Calculated properties

crystal	space group	system	theory	remark	result
Sc2V4O9	P2/c	-	r2SCAN+U	-	electron effective mass mn* (density of states) 10 mₑ; NC (300 K) 8.2e+20 cm⁻³; spacing of the two lowest conduction bands in the spin channel of the CBM 0.00 eV; hole mass 18 mₑ; mh* (DOS) 9.7 mₑ; 300 K effective density of valence-band states NV 7.5e+20 cm⁻³
InGa2Sb3	Cc, no. 9	Sb_In center, growth conditions giving the lowest defect formation energy	r2SCAN+rVV10 with HSE06 band edges	further charges may be stable	formation energy with the Fermi level at midgap 1.46 eV
Sr5OS4	I4, no. 79	-	r2SCAN+rVV10 and r2SCAN	signs depend on the cell's orientation	e14 coefficient -0.01 C/m²; e15 coefficient 0.00 C/m²; e31 coefficient -0.04 C/m²; e33 coefficient 0.56 C/m²
film of crystalline Ag3Ni on a-ZrO2, with 4.5 O/nm² at the interface	-	-	r2SCAN with HSE06 band edges	a learned potential made the glass; doubtful	EF − Ev at the interface 2.417 eV
Cu2ZnSnSeS3	P1	Se vacancy, in the growth that favours it most	r2SCAN with HSE06 band edges	further charges may be stable	formation energy (charge 0, Fermi level at VBM) 1.11 eV
(111) NaAsN2 surface	I-42d, no. 122	-	r2SCAN+rVV10	may be polar	surface energy per unit area 1.49 J/m²
Y8CoZn2	C2/m, no. 12	-	r2SCAN	-	Néel transition temperature 157 K; magnetic transition temperature from mean-field theory (MFT) 228 K; magnon bandwidth 124 meV
CsSrP	P4/nmm, no. 129	-	r2SCAN+rVV10	-	bulk modulus 22 GPa
ordered Rb0.5K0.5O3	C2/m, no. 12	-	r2SCAN	-	V/N 17.0 Å³ per atom
GaZr4Se8	R-3m, no. 166	-	r2SCAN+rVV10	-	electronic density of states at the Fermi level N(EF) 0.33 per eV per atom
Na3LaBi2S6	C2/m, no. 12	-	r2SCAN	-	second-order elastic constant C44 23.9 GPa; second-order elastic constant C55 24.2 GPa; second-order elastic constant C66 31.4 GPa; second-order elastic constant C15 -5.4 GPa; second-order elastic constant C25 4.7 GPa; second-order elastic constant C35 -0.2 GPa
BaIr	R-3m, no. 166	-	r2SCAN	-	DOS within ~0.2 eV of EF 1.333 states/eV per atom; mean Fermi speed 2.837 10⁵ m/s
CaMgCu	Cmcm, no. 63	-	r2SCAN	-	ΔEf -0.09 eV per atom
TiPd6Au2	Fmmm, no. 69	-	r2SCAN	-	average Bader volume of Ti 9.4 Å3; average Bader volume of Pd 15.7 Å3; average Bader volume of Au 17.5 Å3
Bi2MnPd3O8	P-1, no. 2	-	r2SCAN+U	-	mean Bader effective charge QB of Bi 1.93 e; mean Bader effective charge QB of Mn 1.88 e; mean Bader effective charge QB of Pd 0.94 e; mean Bader effective charge QB of O -1.07 e
PtTeS/MoSeS heterobilayer	-	-	r2SCAN+rVV10	-	interfacial binding energy (Eb) 16.5 meV/Å^2; d_int 3.25 Å; interface dipole energy 0.114 eV
Ta3NbS8	R-3m	-	rVV10	-	lowest zone-centre optic mode frequency (negative when imaginary) 78.91 1/cm
Yb4As2O	I4/mmm, no. 139	-	r2SCAN+SOC	The undoped crystal's own electrons and holes change the coefficient by 10 μV/K or more up to 10²¹ per cm³ at 300 K, up to 10²¹ at 600 K and up to 10²¹ at 900 K, and the second set's often at heavier doping and lower temperature too. Those values, of which some even have their sign reversed, hang on the overlap, and on giving electrons and holes the same relaxation time. r2SCAN can close a real gap; The holes are so heavy that they may hop rather than move in bands, which the calculation assumes	intrinsic a-axis conductivity per unit relaxation time (σa/τ) at room temperature 18 ×10¹⁸ per Ω m s; intrinsic a-axis conductivity per unit relaxation time (σa/τ) at T = 600 K 50 ×10¹⁸ per Ω m s; intrinsic a-axis conductivity per unit relaxation time (σa/τ) at T = 900 K 87 ×10¹⁸ per Ω m s; intrinsic σ/τ along c at room temperature 7.3 ×10¹⁸ per Ω m s; intrinsic σ/τ along c at 600 K 17 ×10¹⁸ per Ω m s; intrinsic σ/τ along c at 900 K 28 ×10¹⁸ per Ω m s
CaMoSiO5	C2/c, no. 15	-	r2SCAN+U shifted to the HSE06 gap	-	computed absorption edge offset above Eg 0.35 eV; threshold energy for direct absorption of 10 per micrometer 1.53 eV; ideal solar cell efficiency for a 0.5 μm thick absorber with direct absorption only 21.4 %
ordered BeTe0.6Se0.4	I-4m2, no. 119	Li_Be center, Wyckoff position 2a (0, 0, 0)	r2SCAN with HSE06 band edges	-	ε(0/−) − Ev 0.11 eV; Ec − ε(0/−) 2.55 eV
arsenopyrite (iron sulfarsenide)	-	(100) slab, As termination above Fe	r2SCAN	-	surface energy per unit area 1.18 J/m²
ZnAl2GeN4	I-42m, no. 121	Mg_Al center, chemical potential limit: equilibrium with host decomposition phases	r2SCAN with HSE06 band edges	further charges may be stable	formation energy (charge 0, Fermi level at VBM) 2.53 eV; formation energy (charge -1, Fermi level at VBM) 3.33 eV
Sr3Sm2UN6	C2/m, no. 12	-	r2SCAN	-	effective mass of electrons at an angle of 13° to the normal of the ab plane 2.1 mₑ; electron effective mass along the b axis 2.2 mₑ; electron mass 13° off the a-axis 2.3 mₑ
ScTi2Pd9	P4/mmm, no. 123	-	r2SCAN	-	mean ε2 over 800–2500 nm (interband only, no Drude term) 19